Calculated properties

Task: estimate the DFT (r2SCAN) result for VP₂O₇ (space group P2₁2₁2₁, #19).
Answer: total magnetic moment 1.0 μB/formula unit

Q: What does DFT (r2SCAN) give for TiNb4In (space group C2/m) (remark: the magnetic order is undecided)?
A: The total magnetic moment is 0.00 μB/formula unit.

Task: estimate the r²SCAN+rVV10 result for patronite VS4 (space group C2/c).
Answer: magnetic moment per formula unit 0.00 μB

Q: What does SOGGA give for TaCo2Ni (space group I-4m2)?
A: The net magnetic moment is 1.61 μB per formula unit.

Task: estimate the DFT (r2SCAN) result for MnPd6Sb2 (space group C2/m).
Answer: total magnetic moment 0.00 μB per formula unit

Task: estimate the hybrid DFT (HSE06) result for CuV₄O₁₁ (space group Cm, #8) (remark: the magnetic order is undecided).
Answer: magnetic moment 1.00 μB/formula unit

Task: estimate the WC result for MgSc₃Co₂ (space group P4/mmm, #123).
Answer: magnetic moment 0.88 μB per formula unit

Q: What does DFT (r2SCAN) give for LaLuSe₂ (space group Fd3̄m, #227)?
A: The magnetic moment is 0.00 μB/formula unit.

Task: estimate the r²SCAN+rVV10 result for YAl₃S₆ (space group Cc, #9).
Answer: total magnetic moment per formula unit 0.00 μB

Q: What does DFT (r2SCAN) give for Cs₂Ni₂US₄ (space group C2/m, #12)?
A: The magnetic moment is 0.00 μB/formula unit.

Task: estimate the DFT (r2SCAN) result for RhCo₂Ni (space group P3m1, #156) (remark: another spin order may be lower).
Answer: magnetic moment 5.08 μB/formula unit

Q: What does DFT-PBEsol give for NbCo₄Mo (space group C2/m, #12) (remark: another spin order may be lower)?
A: The magnetic moment is 2.58 μB/formula unit.

Q: What does DFT (r2SCAN) give for NbGa₂Al (space group I4/mmm, #139)?
A: The total magnetic moment per formula unit is 0.00 μB.

Q: What does DFT-PBEsol give for La₆Ir₂Cu (space group P3̄1m, #162)?
A: The total spin moment per formula unit is 0.00 μB.

Task: estimate the r²SCAN+rVV10 result for Sr₃CTe (space group Pm3̄m, #221).
Answer: total magnetic moment 0.00 μB/formula unit

Task: estimate the DFT (r2SCAN) result for MgW₂N₄ (space group Pnnm, #58).
Answer: magnetic moment 0.00 μB/formula unit